Simulation summary

Q: What does r2SCAN give for InMo2O7F (space group P2/c)?
A: The calculated lowest direct bandgap is 3.36 eV.

Task: estimate the r2SCAN + spin-orbit coupling result for ThHfN<sub>2</sub>Te (space group P2<sub>1</sub>/m, monoclinic).
Answer: spin splitting of the valence band 0.00 meV, valence-band spin-splitting strength α<sub>v</sub> 0.00 eV Å, spin splitting of the conduction band 0.00 meV and conduction band spin splitting parameter α<sub>c</sub> 0.00 eV Å

Task: estimate the r2SCAN+U result for Sr<sub>3</sub>ZnNiO<sub>6</sub> (space group R-3c, rhombohedral).
Answer: Bader volume averaged over Sr sites 15.6 Å³, Bader volume averaged over Zn sites 10.3 Å³, Bader volume averaged over Ni sites 6.7 Å³ and Bader volume averaged over O sites 12.8 Å³

Q: What does r2SCAN give for FeCo<sub>6</sub>Al<sub>5</sub>(001) (space group Cmmm, orthorhombic) (terminated by half a layer of Al, with 3 Co beneath)?
A: The sphere-integrated magnetisation of the outermost iron atoms is 2.98 Bohr magnetons.

Task: estimate the mBEEF result for K3In2Cl5 (space group I4/mmm).
Answer: electron effective mass 0.45 m₀

Task: estimate the r2SCAN result for AgBePO4 (space group I-4).
Answer: EFG asymmetry (O) 0.40, magnitude of e²qQ/h at the O site 5.72 MHz and position of the highest-frequency peak in the oxygen NQR spectrum 1.67 MHz

Task: estimate the r2SCAN+rVV10 result for InSn<sub>2</sub>Sb (space group I-42d, tetragonal).
Answer: shear modulus μ 21 GPa and Young's modulus 55 GPa

Task: estimate the r2SCAN+rVV10 shifted to the HSE06 gap result for BiNpCl<sub>6</sub> (space group R-3, rhombohedral).
Answer: optical absorption edge at 1 μm⁻¹ (direct transitions only) 3.01 eV, calculated offset of the absorption onset above the band gap 0.12 eV, optical absorption edge at 10 μm⁻¹ (direct transitions only) 3.16 eV, optical absorption coefficient for vertical transitions at a wavelength of 589 nm 0.00 per μm and ideal solar cell efficiency for a 0.5 μm thick absorber with direct absorption only 4.2 %

Q: What does r2SCAN give for RbAu<sub>2</sub>F<sub>8</sub> (space group P-1, triclinic)?
A: The magnetization M is 0.09 Bohr magnetons per atom.

Q: What does r2SCAN+rVV10 give for HfZrBiSb (space group P-6m2, hexagonal)?
A: The 5d-projected electron count per Hf site in the occupied bands is 3.1, the DOS-weighted average of E − E<sub>F</sub> over occupied Hf 5d states is -2.77 eV, the 4d-projected electron count per Zr site in the occupied bands is 3.2, the DOS-weighted average of E − E<sub>F</sub> over occupied Zr 4d states is -2.44 eV, the 6s-projected electron count per Bi site in the occupied bands is 1.6 and the DOS-weighted average of E − E<sub>F</sub> over occupied Bi 6s states is -11.54 eV.

Task: estimate the r2SCAN result for Li<sub>5</sub>Pt<sub>2</sub>H<sub>9</sub> (space group I4/mcm, tetragonal).
Answer: √⟨u²⟩ per Cartesian component for Li at 298 K 0.173 Å, √⟨u²⟩ per Cartesian component for Pt at 298 K 0.098 Å and √⟨u²⟩ per Cartesian component for H at 298 K 0.187 Å

Task: estimate the r2SCAN result for Cr<sub>3</sub>Mn<sub>3</sub>Ni<sub>16</sub>Si<sub>7</sub> (space group R3m, rhombohedral).
Answer: principal EFG component V<sub>zz</sub> at the Cr site 2.35 ×10²¹ V/m², EFG asymmetry (Cr) 0.01, magnitude of e²qQ/h at the Cr site 8.51 MHz, position of the highest-frequency peak in the chromium NQR spectrum 4.25 MHz, principal EFG component V<sub>zz</sub> at the Mn site 2.81 ×10²¹ V/m² and EFG asymmetry (Mn) 0.00